Computed values

With WC, we obtain for CoPtPd2Si4 in Pm a near-Fermi-level density of states (DOS, window half-width ≈ 0.2 eV) of 0.276 states/eV per atom.